NiRu3Si2 (P-4m2); r²SCAN+rVV10; unit cell volume 83.72 Å³; number of atoms in the cell 6; volume per atom 13.95 Å³
Ti2WOs3Si3 (Ima2); PBE; unit cell volume 517.3 Å³; number of atoms in the cell 36; volume per atom 14.37 Å³
ordered Mg0.5Hg0.5S0.25Se0.25Te0.5 (Cmm2); PBEsol; unit cell volume (16 atoms) 471.6 Å³; volume per atom 29.48 Å³
PtLa4Se3 (Cmmm); r²SCAN+rVV10; unit cell volume (16 atoms) 452.0 Å³
BeRbBr3 (C2/m); r²SCAN+rVV10; unit cell volume (20 atoms) 589.2 Å³
CdSc2C (P63/mmc); r2SCAN; unit cell volume 147.6 Å³; number of formula units Z 2
calcium orthostannate (Pbam); MACE-MPA-0 (machine-learned potential); unit cell volume 189.1 Å³; number of formula units Z 2
PtMg2 (P6222); r2SCAN; unit cell volume 151.6 Å³; number of formula units Z 3
Pt2Ni3 (I4/mmm); MEAM (force field); unit cell volume 126.5 Å³; number of atoms in the cell 10
PtCo2Ni (P3m1); PBEsol; unit cell volume (4 atoms) 47.62 Å³; volume per atom 11.91 Å³
BiGaO3 (Pnma); r2SCAN; unit cell volume (20 atoms) 233.4 Å³
ordered PdSe0.875S0.125 (P1); r2SCAN; unit cell volume 315.3 Å³; number of atoms in the cell 16